Calculated properties

compound, method, result
orthorhombic LaRh(010) on a cubic Cu2O(110) substrate, r²SCAN+rVV10, shortest nearest-neighbor distance across the interface 2.08 angstrom; interface dipole -1.82 eV
P42/mnm TaO2(100) on Fm-3m Ar(111), r²SCAN+rVV10, shortest nearest-neighbor distance across the interface 3.09 angstrom; interface dipole 0.298 eV
cubic GaP(100) on a SiO2(001) [P41212] substrate, r²SCAN+rVV10, shortest nearest-neighbor distance across the interface 1.82 angstrom; interface dipole -1.89 eV
trigonal SiO2(10-10) on a hexagonal ZnO(10-10) substrate, r²SCAN+rVV10, shortest nearest-neighbor distance across the interface 1.64 angstrom
"cubic Pd(111) on a tetragonal MgSb2O6(100) substrate, coincidence cell 2", r²SCAN+rVV10, shortest nearest-neighbor distance across the interface 2.01 angstrom; interface dipole -1.49 eV
cubic Li2AgSb(110) on a rhombohedral CuRhO2(10-14) substrate, r²SCAN+rVV10, shortest nearest-neighbor distance across the interface 1.85 angstrom
cubic HfMo2(100) on an orthorhombic Bi2SiO5(100) substrate, r²SCAN+rVV10, shortest nearest-neighbor distance across the interface 2.03 angstrom; interface dipole 0.990 eV
cubic ScNi2(111) on a tetragonal SeO2(100) substrate, r²SCAN+rVV10, shortest nearest-neighbor distance across the interface 1.86 angstrom; interface dipole -3.07 eV
orthorhombic Y4C5(110) on a tetragonal Cu2HgSiTe4(110) substrate, r²SCAN+rVV10, shortest nearest-neighbor distance across the interface 1.96 angstrom; interface dipole -1.25 eV
cubic Pd(100) on an orthorhombic BaTiO3(100) substrate, r²SCAN+rVV10, shortest nearest-neighbor distance across the interface 2.12 angstrom; interface dipole 0.513 eV
tetragonal Zr3Te(110) on a rhombohedral B6O(01-12) substrate, r²SCAN+rVV10, shortest nearest-neighbor distance across the interface 2.14 angstrom; interface dipole -0.676 eV
cubic Cu(100) on a cubic MgSe(100) substrate, r²SCAN+rVV10, shortest nearest-neighbor distance across the interface 2.48 angstrom; interface dipole 1.10 eV
"cubic VTc(110) on an orthorhombic BiF3(100) substrate, coincidence cell 2", r²SCAN+rVV10, shortest nearest-neighbor distance across the interface 1.85 angstrom; interface dipole -0.375 eV
hexagonal Cr2AlC(10-10) on a cubic NaBr(100) substrate, r²SCAN+rVV10, shortest nearest-neighbor distance across the interface 2.61 angstrom; interface dipole 0.70 eV
"cubic Al(100) on an orthorhombic AlGaN2(010) [wurtzite (10-10)] substrate, coincidence cell 4", r²SCAN+rVV10, shortest nearest-neighbor distance across the interface 1.88 angstrom; interface dipole 0.149 eV
P4/mbm Nb3Si2(100) on Fm-3m SrS(100), r²SCAN+rVV10, shortest nearest-neighbor distance across the interface 2.58 angstrom; interface dipole 1.43 eV
tetragonal Nb4O5(100) on a cubic BeS(110) substrate, r²SCAN+rVV10, shortest nearest-neighbor distance across the interface 1.55 angstrom; interface dipole -1.72 eV
Fm-3m Co2FeSi(100) on I4/mmm SnF4(001), r²SCAN+rVV10, shortest nearest-neighbor distance across the interface 1.94 angstrom; interface dipole -2.73 eV
"R-3m PtCoO2(11-20) on R-3m NaScO2(10-14), fit 4", r²SCAN+rVV10, shortest nearest-neighbor distance across the interface 1.98 angstrom; interface dipole 1.72 eV
P63/mmc C(0001) on C2/c Ta2O5(100), r²SCAN+rVV10, shortest nearest-neighbor distance across the interface 2.83 angstrom; interface dipole -0.41 eV
P-3m1 Sb2Te(0001) on Pmna PdP2O6(210), r²SCAN+rVV10, shortest nearest-neighbor distance across the interface 2.63 angstrom; interface dipole -3.04 eV
P4/mmm MnPt(001) on Fm-3m MgO(100), r²SCAN+rVV10, shortest nearest-neighbor distance across the interface 2.23 angstrom; interface dipole 3.08 eV
rhombohedral Bi4Se3(0001) on an orthorhombic SiSe2(100) substrate, r²SCAN+rVV10, shortest nearest-neighbor distance across the interface 3.67 angstrom; interface dipole 0.122 eV
trigonal Co2AlSi2(0001) on a cubic Si(111) substrate, r²SCAN+rVV10, shortest nearest-neighbor distance across the interface 2.28 angstrom